Formula & Space group & Case & Method & Remark & Result \\
\hline
bcc argon & Im$\bar{3}$m & - & HSE06+D3 & doubtful & harmonic mean of the directional hole effective masses 3.514 m_0 \\
monoclinic HfO2 & P21/c & La on Hf's site next to interstitial Cu & PBE0 & - & double donor level (+2/+1) above E$_{v}$ 1.30 eV; donor level (+1/0) above E$_{v}$ 2.99 eV; transition level (0/-2) above E$_{v}$ 5.40 eV \\
tetragonal BaAu$_{4}$Al$_{4}$ & P4$_{2}$/nmc & - & DFT-r2SCAN & - & heat of formation -0.58 eV per atom \\
tetragonal CaPd$_{2}$AsP & I4/mmm & - & DFT-r2SCAN & - & maximum ρλ over the transport axes 27.3 ×10⁻¹⁶ Ω m² \\